Computed values

Task: estimate the PBE result for Au2Ge2Se5 (P-3m1).
Answer: unit cell volume 194.1 Å³, number of atoms in the cell 9 and volume per atom 21.57 Å³

Q: What does PET-OMat-S (machine-learned potential) give for B20 MnSi (P2₁3)?
A: The unit cell volume (8 atoms) is 92.45 Å³.

Task: estimate the MACE-MPA-0+D3(BJ) (machine-learned potential) result for ordered GaSe₀.₇₅S₀.₂₅ (P6₃mc).
Answer: unit cell volume (16 atoms) 385.3 Å³ and volume per atom 24.08 Å³

Q: What does r2SCAN give for W₄V₂CN (P3̄m1)?
A: The unit cell volume is 103.7 Å³ and the number of formula units Z is 1.

Task: estimate the r2SCAN+rVV10 result for CaMnCdP₂ (P2₁/m).
Answer: unit cell volume 206.8 Å³ and number of formula units Z 2

Task: estimate the HSE06 result for ZrTa₂Ti₃Sn₃ (Amm2).
Answer: unit cell volume 347.6 Å³ and number of formula units Z 2

Task: estimate the SevenNet-0 (machine-learned potential) result for BaSnScNbO₆ (R3m).
Answer: unit cell volume (hexagonal axes) 435.3 Å³, number of atoms in the cell 30 and volume per atom 14.51 Å³

Q: What does r2SCAN give for RbInSiSe₄ (I4̄)?
A: The unit cell volume is 441.7 Å³ and the number of formula units Z is 2.

Task: estimate the AM05 result for Ca2SnO4 (Pbam).
Answer: unit cell volume 184.5 Å³ and number of atoms in the cell 14

Q: What does CHGNet 0.3.0 (machine-learned potential) give for Ruddlesden-Popper Sr₂TiO₄ (I4/mmm)?
A: The unit cell volume is 195.7 Å³ and the number of atoms in the cell is 14.

Task: estimate the PET-OMAD-S (machine-learned potential) result for ordered Si₀.₂₅Ge₀.₇₅ (P4̄m2).
Answer: unit cell volume 87.86 Å³ and number of atoms in the cell 4

Q: What does HSE06 give for ScInZn₂Rh₂O₈ (C2/m)?
A: The unit cell volume (Z = 2) is 323.3 Å³.

Q: What does PBEsol give for ordered Hg₀.₃₇₅Cd₀.₆₂₅S₀.₆₂₅Se₀.₃₇₅ (P3m1)?
A: The unit cell volume (16 atoms) is 419.3 Å³ and the volume per atom is 26.21 Å³.

Task: estimate the r2SCAN result for CoAg₆Sn (P4/nmm).
Answer: unit cell volume (Z = 10) 1402 Å³ and volume per atom 17.52 Å³

Task: estimate the EAM (force field) result for TiNi₂Pt₂ (C2/m).
Answer: unit cell volume 135.2 Å³ and number of atoms in the cell 10

Task: estimate the PBEsol result for LaHfPt2Ge2 (P-3m1).
Answer: unit cell volume (Z = 1) 117.0 Å³ and volume per atom 19.50 Å³